Simulation summary

According to DFT-r2SCAN, 119Sn Mössbauer spectroscopy of Ti₅Sn₃N (P6₃/mcm, No. 193) has an isomer shift (IS) at the Sn site relative to CaSnO₃ or SnO₂ of 1.72 mm/s, a ΔEQ(Sn) of 1.55 mm/s, an electric field gradient Vzz at Sn of -17.6 ×10²¹ V/m² and a Sn-site field-gradient asymmetry parameter of 0.59.

According to r2SCAN+rVV10, 119Sn Mössbauer spectroscopy of cotunnite-type SnCl₂ (Pnma, No. 62) has an isomer shift (IS) at the Sn site relative to CaSnO₃ or SnO₂ of 4.12 mm/s, a ΔEQ(Sn) of 0.72 mm/s, an electric field gradient Vzz at Sn of -8.10 ×10²¹ V/m² and a Sn-site field-gradient asymmetry parameter of 0.67.

At the DFT-r2SCAN level, 119Sn Mössbauer spectroscopy of Sr₂SnN₂ (Cmce, No. 64) shows an isomer shift (IS) at the Sn site relative to CaSnO₃ or SnO₂ of 1.76 mm/s, a ΔEQ(Sn) of -1.86 mm/s, an electric field gradient Vzz at Sn of 22.2 ×10²¹ V/m² and a Sn-site field-gradient asymmetry parameter of 0.27.

At the r2SCAN+rVV10 level, 119Sn Mössbauer spectroscopy of Hg₂SnSe₄ (I4̄, No. 82) shows an isomer shift (IS) at the Sn site relative to CaSnO₃ or SnO₂ of 1.64 mm/s, a ΔEQ(Sn) of 0.12 mm/s, an electric field gradient Vzz at Sn of -1.42 ×10²¹ V/m² and a Sn-site field-gradient asymmetry parameter of 0.00.

According to DFT-r2SCAN, the 119Sn Mössbauer spectrum of LaMgSn (Pnma) has an isomer shift (IS) at the Sn site relative to CaSnO₃ or SnO₂ of 1.81 mm/s, a ΔEQ(Sn) of -0.97 mm/s, an electric field gradient Vzz at Sn of 11.7 ×10²¹ V/m² and a Sn-site field-gradient asymmetry parameter of 0.13.

At the r2SCAN+rVV10 level, 119Sn Mössbauer spectroscopy of TlPbSnBr₆ (P3̄1c, No. 163) shows an isomer shift (IS) at the Sn site relative to CaSnO₃ or SnO₂ of 2.86 mm/s, a ΔEQ(Sn) of 0.02 mm/s, an electric field gradient Vzz at Sn of -0.184 ×10²¹ V/m² and a Sn-site field-gradient asymmetry parameter of 0.06.

At the DFT-r2SCAN level, 119Sn Mössbauer spectroscopy of Ca₃Ag₃Sn (C2/m, No. 12) shows an isomer shift (IS) at the Sn site relative to CaSnO₃ or SnO₂ of 1.94 mm/s, a ΔEQ(Sn) of -0.66 mm/s, an electric field gradient Vzz at Sn of 7.77 ×10²¹ V/m² and a Sn-site field-gradient asymmetry parameter of 0.35.

At the DFT-r2SCAN level, 119Sn Mössbauer spectroscopy of Ru₃Al₂Sn (P4/mmm, No. 123) shows an isomer shift (IS) at the Sn site relative to CaSnO₃ or SnO₂ of 1.09 mm/s, a ΔEQ(Sn) of 0.16 mm/s, an electric field gradient Vzz at Sn of -1.97 ×10²¹ V/m² and a Sn-site field-gradient asymmetry parameter of 0.00.